First-principles data

compound & space group & case & functional & result \\
\hline
BaIn2F8 & C2/m & - & r2SCAN & root-mean-square displacement of Ba along one axis at 298 K 0.085 angstrom; root-mean-square displacement of In along one axis at 298 K 0.072 angstrom; root-mean-square displacement of F along one axis at 298 K 0.101 angstrom \\
cubic Sr4Ir6O19 & I23, #197 & - & HSE06 & effective mass of electrons 0.96 m_e \\
trigonal BiGeTe3 & P-31m, #162 & substitutional N impurity at the Te site & HSE06 & acceptor ionization energy (0/-1) 0.01 eV; trap depth Ec − Et (0/-1) 0.74 eV \\
cotunnite (lead chloride) & - & - & r²SCAN+rVV10 & effective mass of electrons 0.66 m_e \\